Computed values

r2SCAN gives Pd3ZnB in Cmmm an energy above hull of 63 meV/atom, a cohesive energy of 4.33 eV/atom, a states at Fermi level of 0.29 per eV per atom, an unenhanced Sommerfeld coefficient of 3.45 mJ/(mol K²) and a density of 9.61 g/cm³.
r2SCAN gives orthorhombic Y3Al in Immm, #71 an energy above hull of 34 meV/atom, a cohesive energy of 4.21 eV/atom, a states at Fermi level of 0.84 per eV per atom, an unenhanced Sommerfeld coefficient of 7.88 mJ/(mol K²) and a density of 4.30 g/cm³.
r2SCAN gives tetragonal MgPt5Ge in P4/mmm, #123 an energy above hull of 0.0 meV/atom, a cohesive energy of 5.40 eV/atom, a states at Fermi level of 0.60 per eV per atom, an unenhanced Sommerfeld coefficient of 9.87 mJ/(mol K²), a density of 16.06 g/cm³ and a formation energy with spin-orbit coupling of -0.510 eV/atom.
r2SCAN predicts that AcRuAsH in P4/nmm has an energy above hull of 36 meV/atom, a cohesive energy of 4.63 eV/atom, a states at Fermi level of 0.44 per eV per atom, an unenhanced Sommerfeld coefficient of 4.16 mJ/(mol K²), a density of 9.03 g/cm³ and a formation energy with spin-orbit coupling of -0.873 eV/atom.
r2SCAN gives tetragonal RhCuSi in P4/nmm, #129 an energy above hull of 35 meV/atom, a cohesive energy of 5.20 eV/atom, a states at Fermi level of 0.13 per eV per atom, an unenhanced Sommerfeld coefficient of 0.90 mJ/(mol K²) and a density of 8.58 g/cm³.
r2SCAN predicts that rhombohedral Ca2La2Pd15 in R-3m, #166 has an energy above hull of 61 meV/atom, a cohesive energy of 4.42 eV/atom, a states at Fermi level of 0.69 per eV per atom, an unenhanced Sommerfeld coefficient of 31.0 mJ/(mol K²) and a density of 9.47 g/cm³.
r2SCAN gives rhombohedral Zr6RhGa in R-3, #148 an energy above hull of 88 meV/atom, a cohesive energy of 5.63 eV/atom, a states at Fermi level of 1.10 per eV per atom, an unenhanced Sommerfeld coefficient of 20.64 mJ/(mol K²) and a density of 7.31 g/cm³.
r2SCAN predicts that monoclinic NbNi2Pt8 in C2/m, #12 has an energy above hull of 47 meV/atom, a cohesive energy of 5.87 eV/atom, a states at Fermi level of 0.95 per eV per atom, an unenhanced Sommerfeld coefficient of 24.8 mJ/(mol K²), a density of 18.11 g/cm³ and a formation energy with spin-orbit coupling of -0.295 eV/atom.
r2SCAN predicts that tetragonal EuPtAs in I4_1md, #109 has an energy above hull of 0.0 meV/atom, a cohesive energy of 4.82 eV/atom, a states at Fermi level of 0.73 per eV per atom, an unenhanced Sommerfeld coefficient of 5.16 mJ/(mol K²), a density of 10.53 g/cm³ and a formation energy with spin-orbit coupling of -1.229 eV/atom.
r2SCAN gives Y4AsP2 in Cmcm an energy above hull of 36 meV/atom, a cohesive energy of 5.29 eV/atom, a states at Fermi level of 0.47 per eV per atom, an unenhanced Sommerfeld coefficient of 7.84 mJ/(mol K²) and a density of 4.74 g/cm³.
r2SCAN gives cubic Pd2AuSb in Fm-3m, #225 an energy above hull of 65 meV/atom, a cohesive energy of 3.81 eV/atom, a states at Fermi level of 0.31 per eV per atom, an unenhanced Sommerfeld coefficient of 2.92 mJ/(mol K²), a density of 12.77 g/cm³ and a formation energy with spin-orbit coupling of -0.259 eV/atom.
r2SCAN gives tetragonal LaCuAuSi2 in I-4m2, #119 an energy above hull of 0.0 meV/atom, a cohesive energy of 4.78 eV/atom, a states at Fermi level of 0.26 per eV per atom, an unenhanced Sommerfeld coefficient of 3.05 mJ/(mol K²), a density of 8.26 g/cm³ and a formation energy with spin-orbit coupling of -0.676 eV/atom.
r2SCAN gives tetragonal Ta2NiRh in I4/mmm, #139 an energy above hull of 94 meV/atom, a cohesive energy of 6.82 eV/atom, a states at Fermi level of 0.70 per eV per atom, an unenhanced Sommerfeld coefficient of 6.60 mJ/(mol K²), a density of 14.64 g/cm³ and a formation energy with spin-orbit coupling of -0.317 eV/atom.
r2SCAN gives Ti2PtCu in P4/mmm an energy above hull of 61 meV/atom, a cohesive energy of 5.29 eV/atom, a states at Fermi level of 0.84 per eV per atom, an unenhanced Sommerfeld coefficient of 7.92 mJ/(mol K²), a density of 9.94 g/cm³ and a formation energy with spin-orbit coupling of -0.551 eV/atom.
r2SCAN predicts that tetragonal Nd5Mg41 in I4/m, #87 has an energy above hull of 0.0 meV/atom, a states at Fermi level of 0.32 per eV per atom, an unenhanced Sommerfeld coefficient of 34.0 mJ/(mol K²) and a density of 2.56 g/cm³.
r²SCAN+rVV10 predicts that cubic Sr6Sb2ON in Fm-3m, #225 has an energy above hull of 35 meV/atom, a cohesive energy of 3.99 eV/atom, a states at Fermi level of 0.22 per eV per atom, an unenhanced Sommerfeld coefficient of 5.2 mJ/(mol K²), a density of 4.96 g/cm³ and a formation energy with spin-orbit coupling of -1.499 eV/atom.